Calculated properties

Crystal & Symmetry & Case & Functional & Remark & Result \\
\hline
AlGaN$_{2}$ & Pmc2$_{1}$, no. 26 & point defect $\mathrm{v_{N}}$, site 2b, x/a = 0.5, y/b = 0.34, z/c = 0.87 & r2SCAN with HSE06 band edges & further charges may be stable & unpaired electrons (charge +3) 0.00; unpaired electrons (charge +2) 1; unpaired electrons (charge +1) 0.00; unpaired electrons (charge 0) 1; unpaired electrons (charge -1) 0.00 \\
Mg8B5N10I & Imma & I vacancy & r2SCAN with HSE06 band edges & - & unpaired electrons (charge +1) 0.00; unpaired electrons (charge 0) 1; unpaired electrons (charge -1) 0.00 \\
ZnSiAsP & Cc & As vacancy & r2SCAN with HSE06 band edges & - & unpaired electrons (charge +1) 0.00; unpaired electrons (charge 0) 1; unpaired electrons (charge -1) 0.00 \\
InSbSe & Pm, no. 6 & point defect $\mathrm{v_{Se}}$, site 1b, x/a = 0.08, y/b = 0.5, z/c = 0.81 & r2SCAN+rVV10 with HSE06 band edges & - & unpaired electrons (charge 0) 0.00; unpaired electrons (charge -1) 1 \\
scheelite NbYO$_{4}$ & - & point defect $\mathrm{F_{O}}$ & r2SCAN with HSE06 band edges & - & unpaired electrons (charge +1) 0.00; unpaired electrons (charge 0) 1; unpaired electrons (charge -1) 0.00 \\
ZrPtBa$_{2}$O$_{6}$ & Fm$\bar{3}$m, no. 225 & point defect $\mathrm{v_{Ba}}$ & r2SCAN with HSE06 band edges & further charges may be stable & unpaired electrons (charge -1) 1; unpaired electrons (charge -2) 0.00 \\
Ga$_{5}$As$_{3}$S$_{3}$ & Pmm2, no. 25 & point defect $\mathrm{As_{Ga}}$, 1a (0, 0, 0) & r2SCAN with HSE06 band edges & further charges may be stable & unpaired electrons (charge +2) 0.00; unpaired electrons (charge +1) 1; unpaired electrons (charge 0) 0.00 \\
Sr$_{3}$B$_{2}$S$_{6}$ & C2/c, no. 15 & point defect $\mathrm{B_{S}}$, 8f site at (0.22, 0.31, 0.78) & r2SCAN with HSE06 band edges & further charges may be stable & unpaired electrons (charge +3) 0.00; unpaired electrons (charge +2) 1; unpaired electrons (charge 0) 1; unpaired electrons (charge -1) 0.00; unpaired electrons (charge -2) 1 \\
Lu$_{2}$CaO$_{4}$ & Pnma, no. 62 & point defect $\mathrm{Lu_{Ca}}$ & r2SCAN with HSE06 band edges & - & unpaired electrons (charge +1) 0.00; unpaired electrons (charge 0) 1; unpaired electrons (charge -1) 0.00 \\
SrBa$_{3}$Sb$_{2}$O$_{9}$ & P$\bar{1}$, no. 2 & point defect $\mathrm{v_{Sr}}$, site 1b, x/a = 0, y/b = 0, z/c = 0.5 & r2SCAN with HSE06 band edges & - & unpaired electrons (charge -2) 0.00 \\
orthorhombic-II HfO$_{2}$ & - & point defect $\mathrm{v_{O}}$, Wyck. 4c, x/a = 0.48, y/b = 0.25, z/c = 0.84 & r2SCAN with HSE06 band edges & further charges may be stable & unpaired electrons (charge +2) 0.00; unpaired electrons (charge +1) 1; unpaired electrons (charge 0) 0.00 \\
K3NbSe4 & Pnma & Ti on Nb's site & r2SCAN+rVV10 with HSE06 band edges & further charges may be stable & unpaired electrons (charge 0) 1; unpaired electrons (charge -1) 0.00 \\
Ti$_{4}$Sr$_{3}$BaO$_{12}$ & I4mm, no. 107 & point defect $\mathrm{v_{O}}$, Wyck. 8c, x/a = 0.25, y/b = 0.25, z/c = 0.51 & r2SCAN with HSE06 band edges & further charges may be stable; By its imaginary polar vibration the perfect crystal would distort at 0 K, and these numbers are for the undistorted form & unpaired electrons (charge +2) 0.00; unpaired electrons (charge +1) 1 \\
orthorhombic Bi$_{2}$S$_{3}$ & - & point defect $\mathrm{N_{S}}$, Wyck. 4c, x/a = 0.21, y/b = 0.25, z/c = 0.31 & r2SCAN+rVV10 with HSE06 band edges & - & unpaired electrons (charge +3) 2; unpaired electrons (charge +2) 1; unpaired electrons (charge +1) 0.00; unpaired electrons (charge -1) 0.00 \\
tetragonal HfSrO$_{3}$ & I4/mcm, no. 140 & point defect $\mathrm{Ni_{Hf}}$ & r2SCAN with HSE06 band edges & further charges may be stable; The perfect crystal gains by a distortion that a defect or a carrier set off in another calculation, so it is probably unstable at 0 K, and these numbers are for the undistorted form & unpaired electrons (charge +3) 1; unpaired electrons (charge +2) 0.00; unpaired electrons (charge 0) 0.00; unpaired electrons (charge -1) 1; unpaired electrons (charge -2) 2 \\
PrOBr & P4/nmm, no. 129 & point defect $\mathrm{v_{O}}$ & r2SCAN+rVV10 with HSE06 band edges & further charges may be stable & unpaired electrons (charge +2) 0.00; unpaired electrons (charge +1) 1; unpaired electrons (charge 0) 0.00 \\